Calculated properties

## RbOsF6 (#148), on the lattice of KOsF6
HSE06 results
min. optical phonon freq. at Γ (imag. as negative): 63.76 1/cm

## HfZr2C3 (#156), -0.8% biaxial strain in the (0001) plane
r2SCAN results
min. optical phonon freq. at Γ (imag. as negative): 71.64 1/cm

## GaAl3N3As (#6), -0.8% uniaxial strain along [100]
PET-OMat-S (machine-learned potential) results
min. optical phonon freq. at Γ (imag. as negative): 110.0 1/cm

## Mg6ZnO7 (#139)
PET-OMAD-S (machine-learned potential) results
min. optical phonon freq. at Γ (imag. as negative): 113.3 1/cm
directionally averaged lattice thermal conductivity κ_L at 300 K: 19.12 W/mK
basal-plane (⊥ c) lattice thermal conductivity at T = 300 K: 22.89 W/mK
mean κ_lat of the monoisotopic crystal at T = 300 K: 20.19 W/mK